Compound  Space group  Method  Remark  Result
L21 AuAgZn₂  -  DFT (PBE)  -  unit cell volume 257.8 Å³; number of atoms in the cell 16
NiAs-type palladium antimonide  -  LAK  -  unit cell volume (Z = 2) 89.06 Å³; volume per atom 22.27 Å³
ruthenium tantalum oxide Ru₂TaO₆  P4₂/mnm  r2SCAN meta-GGA  -  unit cell volume (Z = 2) 198.2 Å³
W₂TaSi₂C₅  P3m1  DFT (PBEsol)  -  unit cell volume 119.6 Å³; number of atoms in the cell 10
TaVRu₂ intermetallic  Fm3̄m  r2SCAN meta-GGA  -  unit cell volume 237.1 Å³; number of atoms in the cell 16
WSi₄C₅  P3m1  rMS-RPBEl  -  unit cell volume (10 atoms) 109.8 Å³; volume per atom 10.98 Å³
orthorhombic Ag₈SiS₆  -  DFT (PBE)  it relaxed far from the starting structure  unit cell volume (Z = 4) 1232 Å³
Cs₂GeCl₅Br  I4mm  PET-MAD-S 1.6 (machine-learned potential)  -  unit cell volume 564.4 Å³; number of atoms in the cell 18